Computed values

compound	space group	method	remark	result
orthorhombic CsPSSe2	Immm	PET-OMAD-S (machine-learned potential)	-	unit cell volume (Z = 4) 634.8 Å³; volume per atom 31.74 Å³
tetragonal HgBeGe2As4	I-4	r²SCAN	-	cell volume V 359.0 Å³; number of formula units Z 2; volume per atom 22.44 Å³
ScAuSi	Pnma	r²SCAN	-	unit cell volume (Z = 4) 208.6 Å³
tetragonal OsLa2Ca3	P4/mmm	r²SCAN	-	volume of the unit cell 214.2 Å³; number of atoms in the cell 6; volume per atom 35.70 Å³
orthorhombic ZnMg2P2	Ibca	r²SCAN	-	cell volume (Z = 16) 1628 Å³; volume per atom 20.35 Å³
Ti6IrN	P-1	r²SCAN	-	unit cell volume (8 atoms) 118.7 Å³
monoclinic TiNa2RbCsTe4	P2	GGA-PBEsol	-	unit cell volume (Z = 1) 364.3 Å³; volume per atom 40.48 Å³
orthorhombic RuTiO4	Cmmm	GGA-PBEsol	doubtful	volume of the unit cell 125.1 Å³; number of atoms in the cell 12
AlAsO4	P-421m	r²SCAN	-	unit cell volume 107.4 Å³; number of atoms in the cell 12
tetragonal Li3SbTe4	I-42m	HSE	-	volume of the unit cell (16 atoms) 515.1 Å³
trigonal Sn2CuAuPd	P3m1	MS1	-	unit-cell volume 93.71 Å³; number of atoms in the cell 5
tetragonal AlLiCs2As2	P-4m2	optB86b-vdW	-	unit cell volume (6 atoms) 167.2 Å³
cubic ZnAgAuHf	F-43m	PET-OMat-S (machine-learned potential)	-	volume of the conventional unit cell 283.0 Å³; number of formula units Z 4
tetragonal Pt2EuS2Se	P41212	PBE+U	-	unit cell volume 649.7 Å³; number of formula units Z 4
tetragonal Au2NdSi2	I4/mmm	rSCAN	not the ground state	conventional cell volume 190.6 Å³; number of atoms in the cell 10
Mg5NiO6	C2/m	r2SCAN+U	-	unit cell volume (24 atoms) 222.0 Å³
hexagonal Ta6AsP5	P-62m	PET-OMAD-S (machine-learned potential)	-	unit cell volume 188.2 Å³; number of atoms in the cell 12
tetragonal TiSnPb2O6	P4mm	PBEsol+U	-	cell volume V 132.7 Å³; number of atoms in the cell 10
trigonal Al2YLuO6	P-3m1	r²SCAN	-	cell volume (10 atoms) 114.1 Å³
orthorhombic Bi2AlRb2Cs	Ibam	r2SCAN+rVV10	-	volume of the conventional unit cell (24 atoms) 1063 Å³
orthorhombic MgN2H6Br2	Pnma	r2SCAN+rVV10	-	cell volume (44 atoms) 549.1 Å³; volume per atom 12.48 Å³
orthorhombic AuNa2Sb	Cmcm	r²SCAN	-	unit-cell volume (16 atoms) 408.0 Å³
rocksalt barium monoselenide	-	r2SCANh	-	volume of the unit cell 293.3 Å³; number of formula units Z 4
tetragonal Cu2La2O5	P42/m	GGA-PBEsol	-	cell volume (Z = 2) 238.8 Å³; volume per atom 13.27 Å³
TaCl3	C2/m	GGA-PBEsol	-	volume of the conventional unit cell (Z = 4) 389.9 Å³
monoclinic AgBa6Sb2I3	C2/m	r2SCAN+rVV10	-	unit-cell volume (24 atoms) 1044 Å³; volume per atom 43.48 Å³
orthorhombic AgK7O4	Imm2	GGA-PBEsol	-	cell volume (24 atoms) 561.4 Å³
Rb2TlInO4	P2/m	TM	-	volume of the conventional unit cell 129.6 Å³; number of atoms in the cell 8
orthorhombic PtPdMo	Cmmm	r2SCAN+SOC	-	volume of the unit cell 180.7 Å³; number of formula units Z 4; volume per atom 15.06 Å³
tetragonal Sr2OPo	P4/nmm	PET-MAD-S 1.6+D3(BJ) (machine-learned potential)	-	volume of the unit cell 218.8 Å³; number of formula units Z 2
hexagonal MnNdSi3	P63/mmc	GGA-PBE	-	unit cell volume (Z = 2) 167.1 Å³
Fe2PtNi	C2/m	GGA-PBE	-	cell volume V 102.2 Å³; number of atoms in the cell 8